r2SCAN meta-GGA predicts that HfSeTe (F-43m, #216) has a cell volume (48 atoms) of 1404 Å³ and a volume per atom of 29.25 Å³.